Ti4O3N (space group Pm-3m)
functional: HSE06
magnitude of the largest Ti magnetic moment within atomic spheres: 1.04 μ_B

MoPtNi2 (space group Pmm2)
functional: LDA
remark: doubtful: it includes the strain energy of another functional's geometry
E_form: -0.15 eV/atom

TiMg (space group P4/nmm)
functional: r²SCAN
N(E) within ~0.2 eV of EF: 0.519 states/eV per atom
polarization-averaged intraband plasma energy: 3.561 eV
bare in-plane plasma frequency ωp,ab: 3.968 eV
ωp ∥ c: 2.563 eV
direction-averaged ρλ: 21.12 10⁻¹⁶ Ω m²
bulk resistivity × MFP, basal plane: 16.49 10⁻¹⁶ Ω m²

SrMg2PtGa (space group I4mm)
functional: r²SCAN
average Bader volume of Sr: 19.9 Å³
average Bader volume of Mg: 8.1 Å³
average Bader volume of Pt: 42.2 Å³
average Bader volume of Ga: 36.5 Å³

ZnAlON (space group Pmc21), missing Zn atom
functional: r2SCAN with HSE06 band edges
zero-phonon line for electron capture in charge state -1: 1.04 eV
Franck–Condon shift for electron capture at charge -1: 0.70 eV
mean phonon energy of the q → q − 1 electron-capture transition with q = -1: 72 meV
lower bound on the HR factor for electron capture at charge -1: 9.7
classical CC-diagram barrier to nonradiative electron trapping by a defect of charge -1: 0.04 eV

LiPd6Si4 (space group P-6m2)
functional: r²SCAN
ρλ figure of merit along the worst transport axis: 27.9 ×10⁻¹⁶ Ω m²

Sr3WO6 (tristrontium tungstate) (space group P21/c)
functional: r2SCANh
remark: without LO-TO splitting
highest phonon wavenumber at q = 0 (without LO–TO splitting): 815 cm^-1

AuSn2Sb (space group R3m)
functional: r2SCAN+rVV10
average QTAIM charge of Au: -0.81 e
average QTAIM charge of Sn: 0.55 e
average QTAIM charge of Sb: -0.30 e

MgSe2O7 (space group P-1)
functional: r²SCAN
shear modulus: 17.5 GPa
modulus of elasticity: 43.6 GPa
Poisson ratio (ν): 0.25
ρ: 3.25 g/cm^3
B: 23.7 GPa
universal anisotropy: 2.5

SnH2F4 (space group Cc)
functional: r²SCAN
r²SCAN energy gap without spin-orbit interaction: 4.91 eV

SrZnO2 (strontium zincate) (space group Pna21)
functional: r²SCAN
occupation n_3d per Zn atom: 9.9
barycentre of the filled part of the Zn 3d band referenced to the valence band edge Ev: -4.31 eV
occupation n_2p per O atom: 5.4
barycentre of the filled part of the O 2p band referenced to the valence band edge Ev: -1.67 eV

TbRh2Ge2 (space group I4/mmm)
functional: r²SCAN
imaginary dielectric function ε2 (interband only) at 0.5 eV: 48
imaginary dielectric function ε2 (interband only) at 0.75 eV: 38
imaginary dielectric function ε2 (interband only) at 1 eV: 31
imaginary dielectric function ε2 (interband only) at 1.25 eV: 23
imaginary dielectric function ε2 (interband only) at 1.5 eV: 20
imaginary dielectric function ε2 (interband only) at 2 eV: 16

ZrIrAl (space group P-62m)
functional: r²SCAN
stiffness coefficient c11: 246 GPa
stiffness coefficient c12: 119 GPa
stiffness coefficient c13: 169 GPa
stiffness coefficient c33: 187 GPa
stiffness coefficient c44: 85.5 GPa

MgAl2Te4 (space group I-4), holes
functional: HSE06+SOC
Seebeck coefficient α for a doping density of 1e+18/cm³ at 600 K: 637 uV/K
Seebeck coefficient α for a doping density of 1e+19/cm³ at 600 K: 439 uV/K
Seebeck coefficient α for a doping density of 1e+20/cm³ at 600 K: 247 uV/K
Seebeck coefficient α for a doping density of 1e+21/cm³ at 600 K: 94 uV/K

Cs3TlMn2Br9 (space group P-3m1)
functional: r2SCAN+U+rVV10
net spin moment: 0.00 Bohr magnetons per atom

MgZr12Al3 (space group P4/mmm)
functional: r²SCAN
average Bader volume of Mg: 6.6 Å³
average Bader volume of Zr: 21.7 Å³
average Bader volume of Al: 24.6 Å³

Sr2CoO2Br2 (space group I4/mmm)
functional: r2SCAN+U+rVV10
E_hull: 0.0 meV atom⁻¹
ρ: 5.22 g/cm^3

Y6As3TeS2 (space group C2/m), neutral missing Y atom (next to 3 As, 1 S and 2 Te), 36-atom supercell, elemental reference states
functional: MS-PBEl
remark: doubtful: it includes the strain energy of another functional's geometry
E_f: 2.12 eV

SrAg2GeSe2S2 (space group C2), mobile electrons
functional: r2SCAN+SOC
remark: The undoped crystal's own electrons and holes change the coefficient by 10 μV/K or more up to 10¹⁸ per cm³ at 900 K, and the second set's often at heavier doping and lower temperature too. Those values hang on the gap, and on giving electrons and holes the same relaxation time. r2SCAN usually makes a gap too narrow. HSE06 gives these bands a gap of 1.09 eV
maximum PF/τ at 300 K: 6.5 ×10¹⁰ W/(m K² s)
maximum PF/τ at 600 K: 18 ×10¹⁰ W/(m K² s)
maximum PF/τ at 900 K: 30 ×10¹⁰ W/(m K² s)

Li7AsN4 (space group P42/nmc)
functional: HSE06
theoretical VBM–CBM gap: 4.10 eV

BaPd2Sn2 (space group C2/m)
functional: PBEsol
lowest zone-center optical phonon frequency (negative if imaginary): 53.41 cm^-1

KNaLaNbO5 (space group P4/nmm), N substitutional on O, Wyckoff 2c, x = 0.25, y = 0.25, z = 0.97, in the chemical potential limit that most favors the defect
functional: r2SCAN with HSE06 band edges
ΔHf (EF = E_VBM + Eg/2): 1.41 eV

SmAuSb2 (space group P4/nmm)
functional: r2SCAN+rVV10
remark: 4f levels left out
theoretical VBM–CBM gap: 0.00 eV

SrLaAsS (space group R3m), +3.6% shear, axes [11-20] and [0001]
functional: PBEsol
remark: doubtful
static relative permittivity: 23.6